HSE06 predicts that Ga3AlN2As2 (R3m) has a cell volume V (hexagonal axes) of 399.3 Å³ and a number of formula units Z of 3.
PBEsol predicts that CrCo3 (I4/mmm) (remark: doubtful) has a cell volume V (8 atoms) of 82.09 Å³.
LDA predicts that Ti2WCu (Fm-3m) has a cell volume V of 227.5 Å³ and a number of formula units Z of 4.
r²SCAN+rVV10 predicts that Ba2MgZn3Bi4 (C222) has a cell volume V of 590.6 Å³ and a number of formula units Z of 2.
r2SCAN gives EuAg7TiV7O8F32 (P1) a cell volume V of 730.8 Å³, a number of formula units Z of 1 and a volume per atom of 13.05 Å³.
PBE+U predicts that CdCoMnO4 (Pmmn) has a cell volume V (Z = 4) of 337.1 Å³.
SOGGA11 predicts that Hf2TiSi2 (C2/m) has a cell volume V (20 atoms) of 365.7 Å³.
r2SCAN gives TiAl2 (P63/mmc) a cell volume V (Z = 4) of 189.7 Å³ and a volume per atom of 15.81 Å³.